Computed values

r2SCAN+rVV10 run on orthorhombic RuP2 (101) deposited on rhombohedral LiCoO2 (10-14), coincidence cell 2 finished: interfacial work of separation = 1.72 J m-2, minimum interfacial distance = 1.72 Å, interface dipole Δ = 0.968 eV